r²SCAN gives the magnesium iridium boride MgIrB [No. 187] an absorption cross section per particle volume (C_abs/V) for a small sphere immersed in water, 400 to 700 nm of 33 μm²/μm³ and an absorption cross section per particle volume (C_abs/V) for a small sphere immersed in water, 700 to 1350 nm of 3.4 μm²/μm³.
r²SCAN gives NbMnAl2 [P4/mmm] an absorption cross section per particle volume (C_abs/V) for a small sphere immersed in water, 400 to 700 nm of 13 μm²/μm³ and an absorption cross section per particle volume (C_abs/V) for a small sphere immersed in water, 700 to 1350 nm of 5.1 μm²/μm³.
r²SCAN predicts that intermetallic YCu9Ag2 [No. 166] has an absorption cross section per particle volume (C_abs/V) for a small sphere immersed in water, 400 to 700 nm of 20 μm²/μm³ and an absorption cross section per particle volume (C_abs/V) for a small sphere immersed in water, 700 to 1350 nm of 3.3 μm²/μm³.
r²SCAN predicts that LiCeNi4 [F-43m] has an absorption cross section per particle volume (C_abs/V) for a small sphere immersed in water, 400 to 700 nm of 15 μm²/μm³ and an absorption cross section per particle volume (C_abs/V) for a small sphere immersed in water, 700 to 1350 nm of 4.1 μm²/μm³.
r²SCAN gives intermetallic La2NiZn5 [No. 63] an absorption cross section per particle volume (C_abs/V) for a small sphere immersed in water, 400 to 700 nm of 18 μm²/μm³ and an absorption cross section per particle volume (C_abs/V) for a small sphere immersed in water, 700 to 1350 nm of 4.2 μm²/μm³.
r²SCAN predicts that CaNi2Ga2 [I4/mmm] has an absorption cross section per particle volume (C_abs/V) for a small sphere immersed in water, 400 to 700 nm of 24 μm²/μm³ and an absorption cross section per particle volume (C_abs/V) for a small sphere immersed in water, 700 to 1350 nm of 5.8 μm²/μm³.
r²SCAN predicts that Nb3AuSn [P21/m] has an absorption cross section per particle volume (C_abs/V) for a small sphere immersed in water, 400 to 700 nm of 11 μm²/μm³ and an absorption cross section per particle volume (C_abs/V) for a small sphere immersed in water, 700 to 1350 nm of 3.7 μm²/μm³.
r²SCAN predicts that intermetallic La3NiPt2Zn3 [No. 189] has an absorption cross section per particle volume (C_abs/V) for a small sphere immersed in water, 400 to 700 nm of 21 μm²/μm³ and an absorption cross section per particle volume (C_abs/V) for a small sphere immersed in water, 700 to 1350 nm of 5.3 μm²/μm³.
r²SCAN gives intermetallic WCuAl2 [No. 65] an absorption cross section per particle volume (C_abs/V) for a small sphere immersed in water, 400 to 700 nm of 14 μm²/μm³ and an absorption cross section per particle volume (C_abs/V) for a small sphere immersed in water, 700 to 1350 nm of 6.9 μm²/μm³.
r²SCAN predicts that TaPtCuZn [F-43m] has an absorption cross section per particle volume (C_abs/V) for a small sphere immersed in water, 400 to 700 nm of 13 μm²/μm³ and an absorption cross section per particle volume (C_abs/V) for a small sphere immersed in water, 700 to 1350 nm of 2.5 μm²/μm³.
r²SCAN gives ScMnRu2 [P4/mmm] an absorption cross section per particle volume (C_abs/V) for a small sphere immersed in water, 400 to 700 nm of 14 μm²/μm³ and an absorption cross section per particle volume (C_abs/V) for a small sphere immersed in water, 700 to 1350 nm of 5.2 μm²/μm³.
r²SCAN gives intermetallic SrScPt [No. 129] an absorption cross section per particle volume (C_abs/V) for a small sphere immersed in water, 400 to 700 nm of 29 μm²/μm³ and an absorption cross section per particle volume (C_abs/V) for a small sphere immersed in water, 700 to 1350 nm of 6.4 μm²/μm³.
r²SCAN predicts that intermetallic ScRuPdAl [No. 99] has an absorption cross section per particle volume (C_abs/V) for a small sphere immersed in water, 400 to 700 nm of 17 μm²/μm³ and an absorption cross section per particle volume (C_abs/V) for a small sphere immersed in water, 700 to 1350 nm of 4.9 μm²/μm³.
r²SCAN gives MnCoSi [P-62m] an absorption cross section per particle volume (C_abs/V) for a small sphere immersed in water, 400 to 700 nm of 11 μm²/μm³ and an absorption cross section per particle volume (C_abs/V) for a small sphere immersed in water, 700 to 1350 nm of 3.8 μm²/μm³.
r²SCAN gives intermetallic Ta2VAu2 [No. 139] an absorption cross section per particle volume (C_abs/V) for a small sphere immersed in water, 400 to 700 nm of 10 μm²/μm³ and an absorption cross section per particle volume (C_abs/V) for a small sphere immersed in water, 700 to 1350 nm of 4.4 μm²/μm³.
r²SCAN predicts that intermetallic SrPt3Cu2 [No. 191] has an absorption cross section per particle volume (C_abs/V) for a small sphere immersed in water, 400 to 700 nm of 16 μm²/μm³ and an absorption cross section per particle volume (C_abs/V) for a small sphere immersed in water, 700 to 1350 nm of 3.5 μm²/μm³.
r²SCAN predicts that manganese tetraboride [No. 71] has an absorption cross section per particle volume (C_abs/V) for a small sphere immersed in water, 400 to 700 nm of 6.5 μm²/μm³ and an absorption cross section per particle volume (C_abs/V) for a small sphere immersed in water, 700 to 1350 nm of 4.0 μm²/μm³.
r²SCAN predicts that Sr2MgZn4Ge3 [P-4m2] has an absorption cross section per particle volume (C_abs/V) for a small sphere immersed in water, 400 to 700 nm of 11 μm²/μm³ and an absorption cross section per particle volume (C_abs/V) for a small sphere immersed in water, 700 to 1350 nm of 5.7 μm²/μm³.
r2SCAN+rVV10 gives BaScP [P4/nmm] an absorption cross section per particle volume (C_abs/V) for a small sphere immersed in water, 400 to 700 nm of 14 μm²/μm³ and an absorption cross section per particle volume (C_abs/V) for a small sphere immersed in water, 700 to 1350 nm of 13 μm²/μm³.
r²SCAN gives the barium rhodium platinum antimonide Ba2Rh3PtSb4 [No. 115] an absorption cross section per particle volume (C_abs/V) for a small sphere immersed in water, 400 to 700 nm of 27 μm²/μm³ and an absorption cross section per particle volume (C_abs/V) for a small sphere immersed in water, 700 to 1350 nm of 8.5 μm²/μm³.
r²SCAN gives the nickel tin arsenide Ni12Sn3As [No. 123] an absorption cross section per particle volume (C_abs/V) for a small sphere immersed in water, 400 to 700 nm of 21 μm²/μm³ and an absorption cross section per particle volume (C_abs/V) for a small sphere immersed in water, 700 to 1350 nm of 2.7 μm²/μm³.
r²SCAN predicts that intermetallic TaWIr2 [No. 47] has an absorption cross section per particle volume (C_abs/V) for a small sphere immersed in water, 400 to 700 nm of 8.6 μm²/μm³ and an absorption cross section per particle volume (C_abs/V) for a small sphere immersed in water, 700 to 1350 nm of 6.7 μm²/μm³.
r²SCAN predicts that the lanthanum platinum germanide LaPtGe2 [No. 63] has an absorption cross section per particle volume (C_abs/V) for a small sphere immersed in water, 400 to 700 nm of 17 μm²/μm³ and an absorption cross section per particle volume (C_abs/V) for a small sphere immersed in water, 700 to 1350 nm of 6.9 μm²/μm³.
r²SCAN gives intermetallic V5Cr4Fe [No. 123] an absorption cross section per particle volume (C_abs/V) for a small sphere immersed in water, 400 to 700 nm of 7.4 μm²/μm³ and an absorption cross section per particle volume (C_abs/V) for a small sphere immersed in water, 700 to 1350 nm of 5.3 μm²/μm³.
r²SCAN gives intermetallic Co7Rh [No. 187] an absorption cross section per particle volume (C_abs/V) for a small sphere immersed in water, 400 to 700 nm of 9.4 μm²/μm³ and an absorption cross section per particle volume (C_abs/V) for a small sphere immersed in water, 700 to 1350 nm of 3.4 μm²/μm³.
r²SCAN gives HfNb2Sn [P4/mmm] an absorption cross section per particle volume (C_abs/V) for a small sphere immersed in water, 400 to 700 nm of 12 μm²/μm³ and an absorption cross section per particle volume (C_abs/V) for a small sphere immersed in water, 700 to 1350 nm of 4.3 μm²/μm³.
r²SCAN predicts that intermetallic CaCuIn [No. 189] has an absorption cross section per particle volume (C_abs/V) for a small sphere immersed in water, 400 to 700 nm of 26 μm²/μm³ and an absorption cross section per particle volume (C_abs/V) for a small sphere immersed in water, 700 to 1350 nm of 4.9 μm²/μm³.
r²SCAN predicts that intermetallic Pd4Cu5Ag [No. 123] has an absorption cross section per particle volume (C_abs/V) for a small sphere immersed in water, 400 to 700 nm of 20 μm²/μm³ and an absorption cross section per particle volume (C_abs/V) for a small sphere immersed in water, 700 to 1350 nm of 4.6 μm²/μm³.
r2SCAN+rVV10 gives the gold bismuth antimonide Au2BiSb [No. 59] an absorption cross section per particle volume (C_abs/V) for a small sphere immersed in water, 400 to 700 nm of 16 μm²/μm³ and an absorption cross section per particle volume (C_abs/V) for a small sphere immersed in water, 700 to 1350 nm of 3.2 μm²/μm³.
r²SCAN predicts that intermetallic Hf2Co2Ga [No. 71] has an absorption cross section per particle volume (C_abs/V) for a small sphere immersed in water, 400 to 700 nm of 15 μm²/μm³ and an absorption cross section per particle volume (C_abs/V) for a small sphere immersed in water, 700 to 1350 nm of 4.8 μm²/μm³.
r²SCAN predicts that the strontium iridium boride Sr2Ir5B4 [No. 69] has an absorption cross section per particle volume (C_abs/V) for a small sphere immersed in water, 400 to 700 nm of 15 μm²/μm³ and an absorption cross section per particle volume (C_abs/V) for a small sphere immersed in water, 700 to 1350 nm of 4.8 μm²/μm³.
r²SCAN predicts that intermetallic La3AgGa2 [No. 123] has an absorption cross section per particle volume (C_abs/V) for a small sphere immersed in water, 400 to 700 nm of 19 μm²/μm³ and an absorption cross section per particle volume (C_abs/V) for a small sphere immersed in water, 700 to 1350 nm of 3.7 μm²/μm³.